r2SCAN with HSE06 band edges gives Fe_Be in wurtzite BeTe (at the allowed chemical potentials that minimize its formation energy) a defect formation energy E^f for a mid-gap Fermi level of 0.71 eV.

DFT-r2SCAN gives Ag2HgIrF8 (P2/m) a first-neighbor distance r(Ir–F) of 1.93 Å, a first-neighbor distance r(Hg–F) of 2.06 Å and a first-neighbor distance r(Ag–F) of 2.39 Å.

r2SCAN shifted to the HSE06 gap gives F4NaRh (P2_1/c, No. 14) a n_a(589 nm) of 1.69, a n (E ∥ b, λ = 589 nm) of 1.87 and a refractive index along c* at a wavelength of 589 nm of 1.89.

DFT-r2SCAN predicts that B2CaF8 (C2/m, No. 12) has a calculated a_V (lowest direct gap) of -0.08 eV.

SevenNet-l3i5 (machine-learned potential) gives Ir2TaV (I4mm, No. 107) an arithmetic mean of the Voigt and Reuss shear moduli of 68.85 GPa, a modulus of elasticity (Hill average) of 190.3 GPa, a highest phonon frequency at q = 0 for the cell used in the calculation of 215.1 cm^-1, an energy difference ΔE with respect to the P4/mmm arrangement having 0% dissimilar-atom pairs of -25.66 meV per atom, a VRH Poisson's ratio of 0.382 and an isotropic aggregate V_P of 4.607 km s⁻¹.

DFT-r2SCAN gives InNSc2Ti (P4/mmm, No. 123) a Sc 3d projected DOS at the Fermi level (states/eV per Sc atom) of 0.53, a Ti 3d projected DOS at the Fermi level (states/eV per Ti atom) of 0.83, an In 5s projected DOS at the Fermi level (states/eV per In atom) of 0.004, an In 5p projected DOS at the Fermi level (states/eV per In atom) of 0.043 and a N 2p projected DOS at the Fermi level (states/eV per N atom) of 0.035.

DFT (LDA) gives MgPb5SSe5 (P2/m, No. 10) ((001) biaxial strain, ε = +4.5%) an atomic volume of 26.6 Å^3/atom.

r2SCAN+U predicts that BaF6Mo (P-1, No. 2) has an average electron effective mass of 12.00 m0.

BEEF-vdW gives Ge3Pt2Zr (I4/mmm, No. 139) a density of states N(E) averaged over approximately E_F ± 0.4 eV of 0.391 states/eV per atom.

DFT-r2SCAN gives NaSr2TeO6 (P21/c) a bare plasma frequency ω_pl of 0.40 eV, a √⟨v_F²⟩ of 0.56 ×10⁵ m/s, a ρλ of 184 ×10⁻¹⁶ Ω m², a minimum plasma frequency of 0.32 eV, a maximum plasma energy ħω_p of 0.52 eV and a ρλ product along the best axis of 117 ×10⁻¹⁶ Ω m².

optB88-vdW gives BaNiSi(100) (P4/nmm, No. 129) (12.0 Å thick film) (remark: doubtful: it includes the strain energy of another functional's geometry) an E_surf of 0.98 J/m2.

DFT-HSE06 gives F_O in a-O-Ta (28.6 at.% Ta, balance O) (avg. over sites, E_F = 0 at the VBM, F2 and O2 molecule references) (remark: this method failed its lab check; a learned potential made the glass) a defect formation energy (q = +1) of -3.98 eV and a defect formation energy (q = 0) of 0.60 eV.

DFT-r2SCAN predicts that ErGe2Ni2 (I4/mmm, No. 139) has a bulk elastic modulus of 134 GPa.

LAK gives ordered Ta0.5Nb0.5As2 (P2/m, No. 10) (superlattice period 1 + 1) a calculated band gap of 0.00 eV.

DD-RSH-CAM predicts that Ca_K in C12H16CaK2N12O16 (C2/m, No. 12) (remark: further charges may be stable) has a (+/0) CTL above the VBM of 6.97 eV and a (+/0) CTL below the CBM of 1.81 eV.

r2SCAN-L predicts that In2Se (P63/mmc) has an atomic volume of 28.8 Å^3/atom.